DFT results

LaHfNi₂Si₂ in P3̄m1, trigonal | r2SCAN (remark: metallic, and in good metals electrons carry most of the heat) | K/μ: 1.77 | longitudinal sound velocity: 5.32 km/s | shear sound velocity: 3.02 km/s | average elastic wave velocity v_m: 3.36 km/s | T_D: 384 K | minimal lattice thermal conductivity (k_min): 0.93 W/(m·K)
Hf₂MoAl₃ in R3̄m, rhombohedral | r2SCAN | magnitude of C_Q(Mo): 3.81 MHz | Mo NQR frequency ν_NQR (highest line): 1.14 MHz | V_zz at the Al nucleus: -2.97 ×10²¹ V/m² | EFG asymmetry parameter η at the Al site: 0.06 | magnitude of C_Q(Al): 10.5 MHz | Al NQR frequency ν_NQR (highest line): 3.16 MHz
x-Ca2SiO4 in P21/c | r²SCAN shifted to the HSE06 gap | direct optical absorption onset E_onset at 1 μm⁻¹: 6.86 eV | computed onset–gap separation (E_onset − E_gap): 0.73 eV | direct optical absorption onset E_onset at 10 μm⁻¹: 7.46 eV | α_dir(589 nm): 0.00 per μm | theoretical maximum power conversion efficiency of a 0.5 μm thick solar cell from direct absorption: 0.0 %
AgAu4ZnAl2 in R-3m | r2SCAN | real dielectric function ε_1(633 nm): -14 | imaginary relative permittivity (2nk) at 633 nm: 20
BeP2O6 in C2221 | r2SCAN | distance to the convex hull: 11 meV per atom | cohesive energy E_c: 5.56 eV/atom | crystallographic density D_x: 2.43 g/cm³
Ti₁₅TeO₃₂ in Cm, monoclinic | r2SCAN | bulk modulus B_0: 182 GPa
Y₈GeAs₃Te₄ in R3̄m, rhombohedral | r²SCAN+rVV10 | mean Bader basin volume V_Bader of Y: 16.3 Å^3 | mean Bader basin volume V_Bader of Ge: 35.0 Å^3 | mean Bader basin volume V_Bader of As: 34.3 Å^3 | mean Bader basin volume V_Bader of Te: 40.0 Å^3
KCe₂InBr₈ in P2/m, monoclinic | r²SCAN+U | distance to the convex hull: 64 meV per atom | crystallographic density D_x: 3.73 g/cm³
Rh₅Ir in Cmmm, orthorhombic | r2SCAN | G: 174 GPa | Young modulus: 437 GPa | Poisson ratio: 0.26 | crystallographic density D_x: 14.2 g/cm³ | bulk modulus B: 298 GPa | universal anisotropy index A^U: 0.25
In₄GaN₃As₂ in R3m, rhombohedral | PBEsol | formation energy: 0.16 eV/atom
(4 1 1) Sr₂DyCu₂GaO₇ surface in Ima2, orthorhombic, terminated by Sr over Cu₂O₄ (out of Cu₂O₅) and Dy₂O, from the bulk band edges | r2SCAN (remark: 4f levels left out) | conduction band minimum below the vacuum level: 4.09 eV
CeH₂P₂O₆ in P3̄m1, trigonal, 2D form, thickness of 3 layers | rVV10 | cleavage energy E_cl: 0.30 J m⁻²
erbium oxyhydroxide in P2₁/m, monoclinic | r²SCAN+rVV10 | bulk modulus B_0: 131 GPa
BaAg5Sn2 in Immm, 119Sn Mössbauer spectrum | r2SCAN | δ(Sn) relative to CaSnO₃ or SnO₂: 1.99 mm/s | ΔE_Q(Sn): 0.77 mm/s | V_zz at the Sn nucleus: -9.32 ×10²¹ V/m² | EFG asymmetry parameter η at the Sn site: 0.03
Li₂CaTiO₄ in I4̄2m, tetragonal | r2SCAN | energy gain on self-trapping of an excess electron: 0.97 eV | electron polaron level below the CBM: 2.17 eV | energy level below the CBM of an electron self-trapped on Ti: 2.17 eV
Pd₂Pt₂Cu in Immm, orthorhombic | r2SCAN | 4d-projected local density of states at the Fermi level per eV per palladium atom: 1.36 | 5d-projected local density of states at the Fermi level per eV per platinum atom: 1.35 | 3d-projected local density of states at the Fermi level per eV per copper atom: 0.45